Simulation summary

| Compound | Symmetry | Theory | Theoretical electronic band gap of a single layer [eV] |
|---|---|---|---|
| rhombohedral Sb2Se2Te | R-3m, no. 166 | HSE06 hybrid DFT | 1.25 |
| rhombohedral AsCaClMg | R-3m, no. 166 | HSE06 hybrid DFT | 2.69 |
| monoclinic I6MgPb2 | C2/m, no. 12 | HSE06 hybrid DFT | 3.38 |
| monoclinic F8In2Mn3 | C2/m, no. 12 | r2SCAN+U+rVV10 | 3.89 |
| trigonal S2V | P-3m1, no. 164 | HSE06 hybrid DFT | 0.58 |